DFT results

compound & space group & method & result \\
\hline
CdHg2Te3 & F222 & DFT (r2SCAN) & unit cell volume 674.2 Å³; number of formula units Z 4 \\
AsN (arsenic mononitride) & C2/m & DFT (LDA) & unit cell volume 168.1 Å³; number of atoms in the cell 8 \\
Cu1 Se2 Y1 & P2/m & r2SCAN+rVV10 & unit cell volume (Z = 2) 181.8 Å³; volume per atom 22.73 Å³ \\
As1 La1 Ni1 O6 & P6$_3$22 & DFT (r2SCAN) & unit cell volume 215.3 Å³; number of formula units Z 2 \\
keatite (silicon(IV) oxide) & - & DFT-PBEsol & unit cell volume (36 atoms) 517.6 Å³ \\
InP (indium monophosphide) & P$\bar{6}$m2 & GFN1-xTB (tight binding) & unit cell volume (2 atoms) 41.62 Å³; volume per atom 20.81 Å³ \\
GeSe$_2$ (germanium(IV) selenide) & I$\bar{4}$2d & DFT-PBE & unit cell volume 352.4 Å³; number of atoms in the cell 12 \\
Ge3 Nb2 Si3 W1 & C2 & hybrid DFT (HSE06) & unit cell volume 266.5 Å³; number of atoms in the cell 18 \\
B1 Ga3 N2 P2 & P3m1 & vdW-DF-cx & unit cell volume 111.4 Å³; number of formula units Z 1 \\
β-lanthanum metal & - & DFT-PBEsol & unit cell volume 134.9 Å³; number of atoms in the cell 4 \\
Ca1 Ge2 Ni1 & Cmcm & DFT (r2SCAN) & unit cell volume 291.5 Å³; number of atoms in the cell 16; volume per atom 18.22 Å³ \\
Bi3 In1 Pt4 & P$\bar{6}$m2 & DFT (r2SCAN) & unit cell volume 178.1 Å³; number of formula units Z 1; volume per atom 22.26 Å³ \\
Cs2 Ge3 Mg1 Se8 & P2$_1$2$_1$2$_1$ & vdW-DF2 & unit cell volume 1942 Å³; number of atoms in the cell 56 \\
Mo1 Ni1 Ti2 & P4/mmm & DFT-PBEsol & unit cell volume (Z = 1) 56.90 Å³ \\
titanium aluminium carbide 312 MAX phase & - & r2SCAN+SOC & unit cell volume (Z = 2) 152.0 Å³ \\
Hf1 Mn2 V1 & Fm$\bar{3}$m & DFT (r2SCAN) & unit cell volume 249.9 Å³; number of atoms in the cell 16 \\
Cu1 P1 Zr2 & P2$_1$/m & DFT-PBEsol & unit cell volume (Z = 2) 141.8 Å³; volume per atom 17.72 Å³ \\
K1 Ni4 Se1 Te2 & P4/mmm & DFT (r2SCAN) & unit cell volume (8 atoms) 160.4 Å³; volume per atom 20.05 Å³ \\
Bi1 Ni2 S1 & I4/mmm & r2SCAN+rVV10 & unit cell volume (Z = 8) 533.4 Å³ \\
Ge1 Ir1 Ru3 Si3 & R3 & r2SCAN+rVV10 & unit cell volume (hexagonal axes, 24 atoms) 320.9 Å³ \\
Mn(OH)Br & P63mc & r2SCAN+rVV10 & unit cell volume 115.4 Å³; number of atoms in the cell 8 \\
ordered Sn$_{0.5}$Ge$_{0.5}$Pb$_5$ & P3m1 & MS0 & unit cell volume (12 atoms) 465.5 Å³ \\
Be1 Cd2 Se1 Te2 & P3m1 & DFT (LDA) & unit cell volume (6 atoms) 164.7 Å³ \\
MgCr2O4 & Fd-3m & DFT-PBE & unit cell volume 590.8 Å³; number of formula units Z 8 \\
Pd1 Si2 Th6 & I4/mcm & DFT (r2SCAN) & unit cell volume 963.4 Å³; number of formula units Z 4 \\
Ag1 Nb1 & Pmma & rev-vdW-DF2 & unit cell volume (Z = 2) 70.17 Å³ \\
Cu2 Ga3 La1 & P6/mmm & DFT (r2SCAN) & unit cell volume (6 atoms) 103.6 Å³ \\
Bi1 I1 O2 Zn1 & I4mm & MACE-MPA-0 (machine-learned potential) & unit cell volume (Z = 2) 217.3 Å³; volume per atom 21.73 Å³ \\
Ag1 B1 C4 N2 P2 & Cmm2 & PET-OMAD-S (machine-learned potential) & unit cell volume (Z = 2) 447.1 Å³ \\
ZrSnGeSiO8 & P-1 & DFT (r2SCAN) & unit cell volume 124.2 Å³; number of atoms in the cell 12 \\
SnGe2SiSe8 & P-4 & MACE-MPA-0 (machine-learned potential) & unit cell volume 356.2 Å³; number of atoms in the cell 12 \\
Pb4SSeTe2 & Pmmm & DFT (r2SCAN) & unit cell volume 253.8 Å³; number of formula units Z 1 \\